Calculated properties

spinel ZnGa2O4 (Fd-3m)
functional: HSE06
unit cell volume: 579.0 Å³
number of formula units Z: 8

Zn2TiSnO6 (R3)
functional: r2SCAN+rVV10
unit cell volume (hexagonal axes): 319.2 Å³
number of atoms in the cell: 30

tetragonal NaGaTe2 (I-42d, #122)
functional: r2SCAN+rVV10
volume of the unit cell (16 atoms): 525.9 Å³

orthorhombic WTe3 (Cmcm, #63)
functional: LDA
cell volume (16 atoms): 387.0 Å³